When Ca$_{6}$PN$_{2}$I$_{3}$ (space group C2/m) is calculated with r2SCAN+rVV10 shifted to the HSE06 gap, the refractive index at long wavelengths is 2.29, the electronic permittivity is 5.26, the refractive index at 589 nm is 2.44, the birefringence at long wavelengths is 0.037, the birefringence at 589 nm is 0.033 and the Abbe number is 11. When K$_{3}$TlBr$_{6}$ (space group P2$_{1}$/c) is calculated with r2SCAN+rVV10 shifted to the HSE06 gap, the refractive index at long wavelengths is 1.84, the electronic permittivity is 3.39, the refractive index at 589 nm is 1.93, the birefringence at long wavelengths is 0.010, the birefringence at 589 nm is 0.019 and the Abbe number is 10. We ran r2SCAN shifted to the HSE06 gap on Tb$_{3}$ONSe$_{2}$ (space group C2/m) and found that its refractive index at long wavelengths is 2.43, its electronic permittivity is 5.92, its refractive index at 589 nm is 2.57, its birefringence at long wavelengths is 0.062, its birefringence at 589 nm is 0.088 and its Abbe number is 13. When K4LiPu3O12 (space group Im-3m) is calculated with r2SCAN shifted to the HSE06 gap, the refractive index at long wavelengths is 2.13, the electronic permittivity is 4.55, the refractive index at 589 nm is 2.30, the onset of direct absorption at 1 per μm is 2.59 eV, the calculated onset above band gap is 0.32 eV and the onset of direct absorption at 10 per μm is 2.86 eV.